Computed values

We ran r²SCAN shifted to the HSE06 gap with spin–orbit coupling on monoclinic Fr2Mg2Po3 in C2/m, no. 12 and found that its computed absorption onset energy minus bandgap is 0.27 eV, its direct absorption edge (α = 10 μm⁻¹) is 2.68 eV, its absorption coefficient at 589 nm from direct transitions is 4.5 per μm and its theoretical maximum power conversion efficiency of a 0.5 μm thick solar cell from direct absorption is 23.8 %. We ran r²SCAN with HSE06 band edges on O_i in orthorhombic SbO(AsO4) in P2_12_12_1, no. 19 (at the allowed chemical potentials that minimize its formation energy) (remark: further charges may be stable) and found that its E_f(q = +2, EF = E_VBM) is -0.41 eV, its E_f(q = +1, EF = E_VBM) is 1.79 eV, its E_f(q = 0, EF = E_VBM) is 3.36 eV, its E_f(q = -1, EF = E_VBM) is 6.73 eV and its E_f(q = -2, EF = E_VBM) is 10.04 eV. When orthorhombic PuSb2 (plutonium diantimonide) in Cmce, no. 64 is calculated with r²SCAN+rVV10, the largest magnetic moment from the spin density integrated over an atomic sphere is 4.95 Bohr magnetons and the E(best non-AM order) − E(best AM order) is -25 meV per magnetic atom. When rhombohedral Na3AcS3 in R-3, no. 148 is calculated with r²SCAN+rVV10 shifted to the HSE06 gap, the direct absorption edge (α = 1 μm⁻¹) is 4.07 eV, the computed absorption onset energy minus bandgap is 0.07 eV, the direct absorption edge (α = 10 μm⁻¹) is 4.47 eV, the absorption coefficient at 589 nm from direct transitions is 0.00 per μm and the theoretical maximum power conversion efficiency of a 0.5 μm thick solar cell from direct absorption is 0.0 %. When monoclinic ordered Mo0.5W0.5Al3 in C2/m, no. 12 is calculated with PBEsol, the mean bond length between the Mo site and its 12 nearest neighbours is 2.772 Å. When RbLa3F10 in Fm-3m is calculated with r2SCAN, the ΔE_hull is 30 meV atom⁻¹, the energy of cohesion is 5.79 eV atom⁻¹ and the crystal density is 4.89 g/cm³. We ran r²SCAN+rVV10 on a film of SiGe(110) [F-43m] on PrScO3(100) [Pnma] and found that its work of separation (WoS) is 1.96 J/m², its shortest film–substrate distance is 1.71 Å and its interface dipole Δ is 2.05 eV. When orthorhombic Au3Sb in Cmcm, no. 63 is calculated with r2SCAN, the enthalpy of formation is 0.09 eV atom⁻¹. We ran HSE06 on the (1 0 1) facet of orthorhombic Cs2WO4 (caesium tungstate) in Pnma, no. 62 (2 O termination above Cs, from the bulk band edges) and found that its surface electron affinity χ is 0.59 eV. We ran r2SCAN on tetragonal Sc4CoAu3 in P4/mmm, no. 123 and found that its elastic stiffness constant C11 is 162 GPa, its elastic stiffness constant C12 is 84.1 GPa, its elastic stiffness constant C13 is 89.2 GPa, its elastic stiffness constant C33 is 166 GPa, its elastic stiffness constant C44 is 55.0 GPa and its elastic stiffness constant C66 is 51.4 GPa. When monoclinic KSmP2S6 in P2_1, no. 4 (for T = 300 K) is calculated with r2SCAN, the median speed of heat-carrying phonons along the highest-κ direction is 1.9 km s⁻¹ and the median heat-carrier lifetime in the most thermally conductive direction is 12 ps. We ran r2SCAN on rhombohedral PtAuAg2 in R3m, no. 160 and found that its enthalpy of formation is -0.03 eV atom⁻¹. When V_Bi (q = 0) (site 2 of 3) in monoclinic Bi3SbSeTe5 in Cm, no. 8 (30-atom supercell) is calculated with rSCAN (remark: doubtful: the moment doesn't fit the electron count, so bands are partly filled on this k-mesh), the computed largest spacing between adjacent energy levels near the Fermi level is 0.551 eV and the computed electronic gap between occupied and empty levels is 0.000 eV. When a self-trapped hole in MgZn4O5 in P3m1 is calculated with r2SCAN (remark: no self-trapped carrier was found), the self-trapping energy is 0.00 eV. When V_Sb (q = 0) (5-fold site) in tetragonal Sr2Pd4SnSb3 in P-4m2, no. 115 (30-atom supercell) is calculated with r2SCAN, the density of states within about 0.4 eV of the Fermi energy is 0.438 states/eV per atom. When tetragonal RhPdZnAl in P4mm, no. 99 (under an applied pressure of 12 GPa) is calculated with optB88-vdW, the density of states within about 0.2 eV of the Fermi energy is 0.286 states/eV per atom and the Fermi-surface average of vF is 6.209 10⁵ m/s. We ran r2SCAN on tetragonal Pt4Zn3In in I4/mmm, no. 139 and found that its CIE L* is 77, its CIELAB red-green coordinate a* is 1, its CIELAB yellow-blue coordinate b* is 6 and its metric chroma C*ab is 7. When orthorhombic Ba2BiSe4 in Pbam, no. 55 is calculated with r²SCAN+rVV10, the volume per atom is 32.7 Å3/atom. When orthorhombic Ca2Mg5Ag5 in Pmmm, no. 47 is calculated with r2SCAN, the imaginary part of the dielectric constant due to interband transitions at 0.5 eV is 80, the imaginary part of the dielectric constant due to interband transitions at 0.75 eV is 39, the imaginary part of the dielectric constant due to interband transitions at 1 eV is 22, the imaginary part of the dielectric constant due to interband transitions at 1.25 eV is 16, the imaginary part of the dielectric constant due to interband transitions at 1.5 eV is 11 and the imaginary part of the dielectric constant due to interband transitions at 2 eV is 5.7. We ran r2SCAN on cubic Sr2ErReO6 in Fm-3m, no. 225 and found that its electric field gradient (EFG) Vzz at strontium nuclei is 0.00 ×10²¹ V/m², its electric field gradient (EFG) Vzz at erbium nuclei is 0.00 ×10²¹ V/m², its electric field gradient (EFG) Vzz at rhenium nuclei is 0.00 ×10²¹ V/m², its electric field gradient (EFG) Vzz at oxygen nuclei is 1.29 ×10²¹ V/m², its EFG asymmetry parameter η at the O site is 0.00 and its magnitude of the O quadrupole coupling constant is 0.796 MHz. We ran r2SCAN on tetragonal BaMgCu in I4/mmm, no. 139 and found that its real dielectric function ε1(633 nm) is -9.1 and its Im(ε) at 633 nm is 7.6. When monoclinic K2CeScS4 in P2/m, no. 10 is calculated with r²SCAN+rVV10, the average volume of potassium atoms by Bader partitioning is 20.8 Å^3, the average volume of cerium atoms by Bader partitioning is 20.0 Å^3, the average volume of scandium atoms by Bader partitioning is 10.8 Å^3 and the average volume of sulfur atoms by Bader partitioning is 32.6 Å^3. When hexagonal LiMg4Ru2H13 in P6_3/mmc, no. 194 is calculated with r2SCAN, the magnitude of the Ru quadrupole coupling constant is 1.69 MHz and the highest NQR transition frequency for Ru is 0.508 MHz. We ran HSE06 on hexagonal Cu6BiSn in P-6m2, no. 187 and found that its min. optical phonon freq. at Γ (imag. as negative) is 66.25 cm-1.